When MoN4 (P312) (double counting: following, bands: r2scan, kelvin: 600) is calculated with r2SCAN+DMFT at 600 K, the magnetic-ion contribution to the states at the poorer edge of the DMFT gap (0 if there is no gap or a wide band sets it) is 0.00 %. When trigonal PdFeSb2 (P-3m1) (double counting: fixed, bands: r2scan, kelvin: 600) is calculated with r2SCAN+DMFT at 600 K with a fixed double counting, the magnetic-ion contribution to the states at the poorer edge of the DMFT gap (0 if there is no gap or a wide band sets it) is 0.00 %. We ran PBEsol+DMFT at 600 K with a fixed double counting on rhombohedral NiNb (R-3m) and found that its magnetic-ion contribution to the states at the poorer edge of the DMFT gap (0 if there is no gap or a wide band sets it) is 0.00 %. We ran PBEsol+DMFT at 600 K with a fixed double counting on cubic MoW (Fd-3m) and found that its magnetic-ion contribution to the states at the poorer edge of the DMFT gap (0 if there is no gap or a wide band sets it) is 0.00 %.